{"compound": "monoclinic HfSn2S6", "space_group": "C2/m", "method": "r2SCAN+D3(BJ)", "average spacing between neighboring layers [Å]": 5.942}